We ran r²SCAN on Ba3Mg4Ag2 (C2/m) and found that its plasma energy is 2.86 eV, its rms electron group velocity at E_F is 3.36 ×10⁵ m/s, its ρ_0 × λ is 22.8 ×10⁻¹⁶ Ω m², its min. plasma freq. is 2.34 eV, its largest intraband plasma frequency is 3.23 eV and its ρλ product along the best axis is 18.7 ×10⁻¹⁶ Ω m².
We ran r2SCAN+rVV10 on NaCaScCl6 (P-31c) and found that its G is 11.9 GPa, its Young's modulus E is 30.8 GPa, its Poisson ratio (ν) is 0.30, its mass per unit volume is 2.31 g cm⁻³, its bulk modulus under hydrostatic loading is 24.3 GPa and its universal anisotropy index A^U is 0.24.
When Cs2NbCl4F2 (C2/m) is calculated with HSE, the calculated minimum direct energy gap is 2.56 eV.
When Ti6BSi2 (P-62m) is calculated with r2SCAN+rVV10, the density of states N(E) averaged over approximately E_F ± 0.2 eV is 0.614 states/eV per atom.
When an As2O3(001) slab (P21) (terminated by As over O, AsO and O, from the bulk band edges) is calculated with r2SCAN+rVV10, the surface IP is 6.1 eV.
When LaZnSi2 (I41/amd) is calculated with r²SCAN, the width of the photon-energy range with hyperbolic dispersion is 0.00 eV and the mean imaginary dielectric constant ε₂ due to interband transitions at wavelengths of 800 to 2500 nm is 47.
When a native copper interstitial in enargite Cu3AsS4 is calculated with r2SCAN with HSE06 band edges, the ZPL for capture of a valence-band hole (initial charge state 0) is 0.67 eV, the Franck–Condon shift for hole capture at charge 0 is 0.19 eV, the avg. phonon energy (h⁺ capture at q = 0) is 23 meV, the lower-bound estimate of the Huang–Rhys parameter S for hole trapping in charge state 0 is 8.3, the crossing-point barrier for nonradiative multiphonon hole capture by the center in charge state 0 is 0.31 eV and the emission peak energy for radiative hole capture in charge state 0 is 0.48 eV.
We ran r²SCAN on Pd5AgAl6 (P2/m) and found that its elastic stiffness constant C11 is 259 GPa, its elastic stiffness constant C12 is 144 GPa, its elastic stiffness constant C13 is 80.9 GPa, its elastic stiffness constant C22 is 193 GPa, its elastic stiffness constant C23 is 143 GPa and its elastic stiffness constant C33 is 253 GPa.
We ran r²SCAN on Sn6SiGe5 (Cm) and found that its E_form is 0.0 eV per atom.
When Y2O2(O2) (C2/m) (temperature: 600) is calculated with Boltzmann equation in PET-MAD, on a structure that the potential relaxed and DFT didn't, the MLIP-BTE ⟨κ_lat⟩ at 600 K is 7.86 W/mK, the lattice contribution to the thermal conductivity at 600 K, maximum over all directions (Boltzmann transport, machine-learnt potential) is 8.62 W/mK, the smallest eigenvalue of κ_lat (ML potential, phonon BTE, T = 600 K) is 6.68 W/mK, the ratio of maximum to minimum directional lattice thermal conductivity at 600 K from the Boltzmann transport equation with a machine learning interatomic potential is 1.29, the average lattice thermal conductivity without isotope scattering at 600 K from the Boltzmann transport equation with a machine-learned interatomic potential is 7.86 W/mK and the MLIP-predicted mean relative line width of the phonon modes at 600 K from the Peierls-Boltzmann equation is 3.00 %.
We ran HSE on CaMn3Ga4O12 (Im-3) and found that its calculated band gap in one spin channel is 5.13 eV.
When In2ZrCl6 (P-31m) is calculated with DFT-LDA, the calculated E_g is 1.8 eV.
We ran r2SCAN+DMFT at 600 K with a fixed double counting on TaFeB3 (Cmcm) and found that its relative DMFT spectral weight of the magnetic ions at the poorer gap edge (taken as 0 for no gap or a gap set by a wide band) is 0.00 %.
We ran r²SCAN on Ti2TcRu (Fm-3m) and found that its C_abs/V of a small sphere in water (400–700 nm) is 6.6 μm²/μm³ and its C_abs/V of a small sphere in water (700–1350 nm) is 5.2 μm²/μm³.
When In2Ga2BAs5 (I-4m2) (+3% strain applied along the [110] axis) is calculated with r²SCAN, the lattice parameter a is 4.009 Å, the c is 28.89 Å, the mass per unit volume is 5.402 g cm⁻³, the mean distance to the closest neighbouring atom is 2.427 Å, the shortest center-to-vertex distance in the In coordination polyhedron is 2.597 Å and the largest In–ligand distance in the first coordination shell is 2.606 Å.
When Rb3CuGe4 (Pmmn) is calculated with r²SCAN, the m*_h,∥c is 0.20 m_0 and the m_h* along a is 2.4 m_0.